Calculated properties

At the r2SCAN level, Gd2Rh2Cd (Immm) shows a main component V_zz of the EFG tensor at Cd of 17.7 ×10²¹ V/m² and an electric field gradient asymmetry η at the cadmium nucleus of 0.50.
According to r2SCAN, CuNiSe3 (C2/m) has a closest Cu–Se contact distance of 2.34 angstrom and a closest Ni–Se contact distance of 2.37 angstrom.
According to r2SCAN with HSE06 band edges, a europium atom occupying a zinc lattice site in ZnGaAlO4 (Imma) has a full width at half maximum of the emission band at room temperature for hole capture at charge 0 of 0.60 eV.
According to r2SCAN, dihafnium silicide (Hf2Si) (I4/mcm) has an average vacancy-set energy of 3.63 eV.